Calculated properties

Q: What does LDA give for ZrTiCo2 (Fm-3m) (-1.6% biaxial strain in the (111) plane)?
A: The net magnetic moment μ is 0.00 μ_B/atom.